monoclinic HfO2 [P21/c], Y on Hf's site next to interstitial Li
functional: PBE0
metastable transition level above valence band (0/-1): 6.01 eV

theta-Al$_{2}$O$_{3}$, substitutional N impurity at the O site paired with a H interstitial defect
functional: HSE06
metastable transition level above valence band (+2/+1): 0.97 eV
metastable transition level below conduction band (+2/+1): 5.60 eV
metastable transition level above valence band (+1/0): 0.55 eV
metastable transition level below conduction band (+1/0): 6.02 eV
metastable transition level above valence band (-1/-2): 4.73 eV
metastable transition level below conduction band (-1/-2): 1.84 eV

zinc-blende ZnSe [F-43m], Cl on Se's site next to a vacancy of Zn
functional: r2SCAN
metastable transition level above valence band (0/-1): 0.19 eV

β-Si3N4 [P63/m], Hf on Si's site next to O on N's site
functional: r2SCAN
metastable transition level above valence band (+1/0): 3.40 eV
metastable transition level above valence band (-2/-3): 3.10 eV

ZrSiO4 [I41/amd], N on O's site next to Y on Zr's site
functional: r2SCAN
metastable transition level above valence band (+3/+2): 0.57 eV

wurtzite ZnO, substitutional Na impurity at the Zn site paired with a Zn monovacancy
functional: r2SCAN
metastable transition level above valence band (-1/-2): 0.55 eV

β-Ga$_{2}$O$_{3}$, substitutional C impurity at the O site paired with a substitutional N impurity at the O site
functional: r2SCAN
metastable transition level above valence band (+3/+2): 1.37 eV
metastable transition level above valence band (+2/+1): 1.60 eV
metastable transition level above valence band (+1/0): 1.91 eV
metastable transition level above valence band (0/-1): 1.76 eV

HfZrO$_{4}$ [Pc], substitutional La impurity at the Hf site paired with a substitutional Sr impurity at the Hf site, ordered alloy
functional: r2SCAN
remark: the host may rearrange around La_Hf–Sr_Hf(-1)
metastable transition level above valence band (-1/-2): 0.59 eV

alpha-quartz GeO$_{2}$ [P3$_{1}$21], substitutional F impurity at the O site paired with an O monovacancy
functional: HSE06
metastable transition level above valence band (+2/+1): 1.44 eV
metastable transition level below conduction band (+2/+1): 4.03 eV
metastable transition level above valence band (+1/0): 4.34 eV
metastable transition level below conduction band (+1/0): 1.13 eV
metastable transition level above valence band (0/-1): 3.93 eV
metastable transition level below conduction band (0/-1): 1.54 eV

wurtzite AlN [P63mc], C on N's site
functional: PBE0
metastable transition level above valence band (+3/+2): 0.85 eV